First-principles data

We ran DD-RSH-CAM+SOC on C8H19AlCl2N2 (space group #4) and found that its computed lowest direct band-gap energy E_dir is 7.864 eV. We ran HSE06 on Fr2V3O8 (space group #100) and found that its largest magnitude of the magnetisation integrated over one V-centred atomic sphere is 0.68 μ_B. We ran PBEsol on Mn3Pb (space group #194) and found that its lowest q = 0 optical phonon frequency ν_opt (minus sign if imaginary) is 21.11 cm⁻¹. We ran r2SCAN+rVV10 on K3Tm2BiSe6 (space group #12) and found that its density of states effective mass for electrons is 1.3 m_e, its CB effective density of states at 300 K is 3.8e+19 per cm³, its CB1–CB2 separation is 0.25 eV, its mh is 1.4 m_e, its hole DOS mass mdh is 5.2 m_e and its effective density of states in the valence band at 300 K is 3e+20 per cm³. We ran r2SCAN+U on AlVWO6 (space group P-31c) and found that its maximum spin moment within an atomic sphere is 1.59 μ_B, its average spin splitting within 1 eV below the valence band maximum is 0.007 eV, its average spin splitting in the lowest 1 eV of unoccupied states is 0.024 eV and its min E(other magnetic orders) − min E(altermagnetic orders) is 0.1 meV per magnetic atom. When Sc4As3Se (space group Cmmm) is calculated with r²SCAN, the ρλ along the worst axis is 23.8 ×10⁻¹⁶ Ω m². We ran r²SCAN on Sc6CoRh2 (space group #69) and found that its d ln M/d ln V is -0.99 and its bulk modulus under hydrostatic loading is 70.0 GPa. We ran r²SCAN on Ir5In7 (space group #107) and found that its imaginary part of the dielectric constant due to interband transitions at 0.5 eV is 70, its imaginary part of the dielectric constant due to interband transitions at 0.75 eV is 51, its imaginary part of the dielectric constant due to interband transitions at 1 eV is 35, its imaginary part of the dielectric constant due to interband transitions at 1.25 eV is 28, its imaginary part of the dielectric constant due to interband transitions at 1.5 eV is 25 and its imaginary part of the dielectric constant due to interband transitions at 2 eV is 17. We ran r²SCAN on Cu2CdSiSe2S2 (space group #42) and found that its V/N is 21 A^3/atom. We ran PBEsol on Ga4AlNAs4 (space group R3m) (remark: without LO-TO splitting) and found that its highest Γ-point phonon frequency is 676 cm⁻¹. When Bi2FeO6 (space group #136) is calculated with r2SCAN+U, the Vzz(Bi) is 13.5 ×10²¹ V/m², the quadrupole asymmetry parameter for bismuth is 0.68, the magnitude of e²qQ/h at the Bi site is 138 MHz, the max. NQR freq. (Bi) is 22.1 MHz, the Vzz(Fe) is -2.36 ×10²¹ V/m² and the quadrupole asymmetry parameter for iron is 0.90. We ran r2SCAN + spin-orbit coupling on PdS2 (space group #12) (remark: The undoped crystal's own electrons and holes change the coefficient by 10 μV/K or more up to 10¹⁹ per cm³ at 300 K, up to 10²⁰ at 600 K and up to 10²⁰ at 900 K, and the second set's often at heavier doping and lower temperature too. Those values, of which some even have their sign reversed, hang on the gap, and on giving electrons and holes the same relaxation time. r2SCAN usually makes a gap too narrow. HSE06 gives these bands a gap of 0.84 eV) and found that its conductivity-to-relaxation-time ratio (undoped, most conductive direction, 300 K) is 0.17 ×10¹⁸ per Ω m s, its conductivity-to-relaxation-time ratio (undoped, most conductive direction, 600 K) is 2.6 ×10¹⁸ per Ω m s, its conductivity-to-relaxation-time ratio (undoped, most conductive direction, 900 K) is 8.1 ×10¹⁸ per Ω m s, its electrical conductivity divided by relaxation time (undoped, second-best conducting axis, 300 K) is 0.14 ×10¹⁸ per Ω m s, its electrical conductivity divided by relaxation time (undoped, second-best conducting axis, 600 K) is 2.3 ×10¹⁸ per Ω m s and its electrical conductivity divided by relaxation time (undoped, second-best conducting axis, 900 K) is 7.3 ×10¹⁸ per Ω m s.